Calculations on NiTi2O5 (space group Cmcm) with r²SCAN+U yield a ∂Pa/∂T at constant strain at 300 K of 3.4 MPa/K, a b-axis thermal pressure coefficient at 300 K of 3.8 MPa/K and a thermal pressure slope ∂Pth/∂T along c at 300 K of 3.6 MPa/K.
With r²SCAN+U, we obtain for Sr6Ni5O15 (space group R32) a ∂Pa/∂T at constant strain at 300 K of 3.9 MPa/K, a b-axis thermal pressure coefficient at 300 K of 3.9 MPa/K and a thermal pressure slope ∂Pth/∂T along c at 300 K of 4.2 MPa/K.
With r2SCAN meta-GGA, we obtain for wurtzite indium mononitride a ∂Pa/∂T at constant strain at 300 K of 1.6 MPa/K, a b-axis thermal pressure coefficient at 300 K of 1.6 MPa/K and a thermal pressure slope ∂Pth/∂T along c at 300 K of 1.5 MPa/K.
With r2SCAN meta-GGA, we obtain for TiNiSi-type NiMnSi a ∂Pa/∂T at constant strain at 300 K of 4.7 MPa/K, a b-axis thermal pressure coefficient at 300 K of 5.6 MPa/K and a thermal pressure slope ∂Pth/∂T along c at 300 K of 5.6 MPa/K.
Calculations on FeY2C4 (space group No. 72) with r2SCAN meta-GGA yield a ∂Pa/∂T at constant strain at 300 K of 2.4 MPa/K, a b-axis thermal pressure coefficient at 300 K of 3.0 MPa/K and a thermal pressure slope ∂Pth/∂T along c at 300 K of 3.4 MPa/K.
Calculations on chalcopyrite BeSnAs2 (space group I-42d) with r2SCAN meta-GGA yield a ∂Pa/∂T at constant strain at 300 K of 1.3 MPa/K, a b-axis thermal pressure coefficient at 300 K of 1.3 MPa/K and a thermal pressure slope ∂Pth/∂T along c at 300 K of 1.3 MPa/K.
Calculations on Be2TeSe (space group No. 122) with r2SCAN meta-GGA yield a ∂Pa/∂T at constant strain at 300 K of 1.6 MPa/K, a b-axis thermal pressure coefficient at 300 K of 1.6 MPa/K and a thermal pressure slope ∂Pth/∂T along c at 300 K of 1.7 MPa/K.